DFT results

When Mn2OSe (I-42d) is calculated with r2SCAN meta-GGA, the conventional cell volume is 279.8 Å³ and the number of formula units Z is 4.